Simulation summary

r2SCAN gives Ba2Au [Pnma] a magnetic moment of 0.00 μB per formula unit.

r2SCAN predicts that Hf3Os2Ge3 [Cmcm] has a total magnetic moment per formula unit of 0.00 μB.

HSEsol gives CaMg3Se4 [Pm] a magnetic moment per formula unit of 0.00 μB.

PBEsol gives RuRh3Co5 [Fmm2] (remark: another spin order may be lower) a magnetic moment of 6.91 μB/formula unit.

HSE06 predicts that Ba5Nb4O15 [P-3m1] has a total spin moment per formula unit of 0.00 μB.

r2SCAN gives Ni2PdGe [I4/mcm] a total magnetic moment of 0.00 μB/formula unit.

vdW-DF-cx gives Co4InBi [P-6m2] (remark: another spin order may be lower) a total magnetic moment of 3.38 μB/formula unit.

r2SCAN gives Mn3Sn [P6_3/mmc] (remark: other calculations of this phase find no net moment) a total spin moment of 8.33 μB/formula unit.